Computed values

At the r2SCAN+SOC level, LiMoOsAl in F-43m shows a unit cell volume of 220.2 Å³, a number of formula units Z of 4 and a volume per atom of 13.76 Å³.
At the LDA level, rock salt potassium bromide in Fm-3m shows a unit cell volume (8 atoms) of 258.5 Å³.